According to DFT (r2SCAN), Ir₂Ru₃Nb₃ [Pmmm, #47] has a reflectance trough wavelength of 540 nm and a reflectance at the dip minimum of 59 %.
According to DFT (r2SCAN), GaPd₄Ba₂Sb₃ [P4̄m2, #115] has a reflectance trough wavelength of 460 nm and a reflectance at the dip minimum of 24 %.